* VUO5 (Pbcm): r2SCAN+U constant-volume heat capacity at 50 K 21.0 J/(mol K), constant-volume heat capacity at 100 K 58.1 J/(mol K), constant-volume heat capacity at 200 K 109.2 J/(mol K), constant-volume heat capacity at 298 K 134.4 J/(mol K), constant-volume heat capacity at 600 K 161.0 J/(mol K), constant-volume heat capacity at 1000 K 169.4 J/(mol K)